Simulation summary

compound  symmetry  system  method  remark  result
TaCu3Te3Se (0001) surface  R3m  terminated by 3 Cu, with Se beneath, from the bulk band edges  hybrid DFT (HSE06)  -  E_vac − E_VBM 6.03 eV
HgAsP  P3m1  conduction-band electrons  HSE06 with spin–orbit coupling  -  maximum PF/τ at 300 K with a Seebeck coefficient of at least 100 μV/K in magnitude 11 ×10¹⁰ W/(m K² s); maximum PF/τ at 600 K with a Seebeck coefficient of at least 100 μV/K in magnitude 39 ×10¹⁰ W/(m K² s); maximum PF/τ at 900 K with a Seebeck coefficient of at least 100 μV/K in magnitude 96 ×10¹⁰ W/(m K² s)
Sr2Hf7O16  R-3  element: O, site: O4  BSE on r2SCAN  -  E_CBM − E_peak for the first O K-edge XANES peak (BSE) 0.4 eV; oxygen K-edge XANES linear dichroic signal 0.43 Mb
CoFe5  P4/mmm  -  DFT (r2SCAN)  -  mean Bader charge on iron atoms 0.05 e; mean Bader charge on cobalt atoms -0.26 e
Al9Pd2Mg  I41/amd  -  DFT (r2SCAN)  -  main component Vzz of the EFG tensor at Mg -0.64 ×10²¹ V/m²; (Vxx − Vyy)/Vzz at the Mg site 0.00; magnitude of the Mg quadrupole coupling constant 3.09 MHz; Mg NQR frequency ν_NQR (highest line) 0.927 MHz; main component Vzz of the EFG tensor at Pd 0.96 ×10²¹ V/m²; (Vxx − Vyy)/Vzz at the Pd site 0.99
InHgCsBr4  C2/m  -  r2SCAN+rVV10  -  formation energy from the elements -1.13 eV/atom
InPdTb  P-62m  -  DFT (r2SCAN)  -  reflectivity (450 nm) 50 %; reflectivity (550 nm) 48 %; reflectivity (633 nm) 49 %; reflectivity (650 nm) 50 %
Al(111) (Fm-3m) on a NiMnSb(111) (F-43m) substrate, lattice match 2  -  -  r2SCAN+rVV10  -  work of separation 2.49 J/m2; minimum interfacial distance 2.48 angstrom; contact potential 0.275 eV
Sn2Pd2La  P4/nmm  -  DFT (r2SCAN)  -  plasma frequency ωp 4.60 eV; RMS Fermi velocity 5.83 ×10⁵ m/s; ρ0 × λ 14.3 ×10⁻¹⁶ Ω m²; lowest plasma frequency ωp 3.53 eV; Drude plasma energy (maximum over directions) 5.06 eV; figure of merit ρλ along the optimal transport axis 11.9 ×10⁻¹⁶ Ω m²
TiIn2RbCl6  R3  -  PBEsol+DMFT  -  maximum long-time d-shell magnetic moment in the paramagnetic phase 1.000 μB; largest unscreened (instantaneous) d-shell local moment 1.394 μB
W2SnO8  P2/c  conduction-band electrons  r2SCAN with spin–orbit coupling  -  300 K Seebeck coefficient when doped to 1e+18 carriers per cubic centimeter -482 uV/K; 300 K Seebeck coefficient when doped to 1e+19 carriers per cubic centimeter -287 uV/K; 300 K Seebeck coefficient when doped to 1e+20 carriers per cubic centimeter -121 uV/K; 300 K Seebeck coefficient when doped to 1e+21 carriers per cubic centimeter -40 uV/K
Al3Nb4C6  P63/mmc  -  DFT (r2SCAN)  -  average volume per atom 11.2 Å³ per atom
GaHf4C2Se  P-6m2  -  PBEsol+SOC  doubtful: it includes the strain energy of another functional's geometry  formation energy from the elements -1.03 eV/atom
MoZrSc2O8  Cmmm  -  DFT (r2SCAN)  -  average volume per atom 12.0 Å³ per atom
Bi2MgO6  P42/mnm  Zn at the Mg position (Zn_Mg), 1 out of 4  r2SCAN+rVV10  -  calculated highest occupied to lowest unoccupied eigenvalue gap 0.037 eV
AlxGa1−xAs (x = 0.4375)/AlxGa1−xAs (x = 0.875), strained to GaAs (001)  -  -  HSE06 with spin–orbit coupling  -  CBO (Al0.875Ga0.125As − Al0.4375Ga0.5625As) -0.209 eV; VBO (Al0.4375Ga0.5625As − Al0.875Ga0.125As) 0.258 eV; calculated band gap of Al0.4375Ga0.5625As 1.916 eV; calculated band gap of Al0.875Ga0.125As 1.965 eV
Si2C3  C2/m  -  DFT (LDA)  -  electron band mass 0.57 m_0
KIF2  P63/mmc  +1.5% (10-10) biaxial strain  HSEsol  -  calculated Eg (direct) 2.859 eV; strain energy Es 1.085 meV per atom; mean in-plane normal stress in the tension-positive convention 0.454 GPa
BaSiBr6  Fm-3m  -  MGGAC  doubtful  orientationally averaged effective hole mass (harmonic average) 2.344 m_0
dipalladium silicide  Fm-3m  -  rMGGAC  -  electronic density of states near the Fermi level (within about 0.4 eV) 0.476 states/eV per atom
ZnMgCd4Se5Te  Cm  -1% (001) biaxial strain  N12  -  calculated band gap 0.76 eV
Y2ZnGa  P4/mmm  -  DFT (r2SCAN)  -  imaginary dielectric function ε2 (interband only) at 0.5 eV 3.4; imaginary dielectric function ε2 (interband only) at 0.75 eV 2.6; imaginary dielectric function ε2 (interband only) at 1 eV 11; imaginary dielectric function ε2 (interband only) at 1.25 eV 24; imaginary dielectric function ε2 (interband only) at 1.5 eV 31; imaginary dielectric function ε2 (interband only) at 2 eV 25
Sn4Ge2Si3C3  Cm  -  hybrid DFT (HSE06)  -  average volume per atom 19.5 Å³ per atom
ordered Mg0.5Zn0.5Se  P-4m2  H at an interstitial site (H_i), at the allowed chemical potentials that minimize its formation energy  r2SCAN+rVV10 with HSE06 band edges  -  ΔEf(q = +1) with the Fermi energy at the VBM 0.43 eV; ΔEf(q = -1) with the Fermi energy at the VBM 3.92 eV
In2AuAg3MgCa  R3m  ordered, space group R3m, 17% unlike pairs  DFT (r2SCAN)  -  electronic density of states near the Fermi level (within about 0.4 eV) 0.305 states/eV per atom
Gd2Ba3O7  I4/mmm  -  DFT (r2SCAN)  -  color coordinate L* 52; a* (CIELAB colour) 8; CIE b* 50; C* (CIELAB color) 50
Pt5Ni  C2/m  -  DFT (r2SCAN)  -  mean Bader charge on nickel atoms 0.59 e; mean Bader charge on platinum atoms -0.12 e
Ag6GeO8S  I41/amd  XPS Ag 3d signal, reference: silver, in space group 225  DFT (r2SCAN)  -  EB referred to the Fermi level 367.24 eV; XPS chemical shift -1.06 eV; core-level shift excluding final-state screening -1.80 eV; screening contribution to the core-level shift 0.74 eV
C18H24I2  P-1  -  r2SCAN+rVV10  -  average atomic basin volume of carbon from Bader analysis 7.3 Å^3; average atomic basin volume of hydrogen from Bader analysis 6.2 Å^3; average atomic basin volume of iodine from Bader analysis 44.0 Å^3
Be2Cd2STe3  P-4m2  -  MS0  -  calculated band gap 1.34 eV
YSc3O8  Cm  +1.6% biaxial strain in the (010) plane  HSE06+BSE  -  exciton binding energy (lowest direct state) 1.079 eV; photon energy of the first optically allowed exciton resonance 4.175 eV; BSE refractive index at 589 nm 2.126
B2 MnPd  Pm-3m  +2.4% biaxial strain in the (001) plane, other dimensions held  DFT (r2SCAN)  not the ground state  magnetic moment 2.31 μB/atom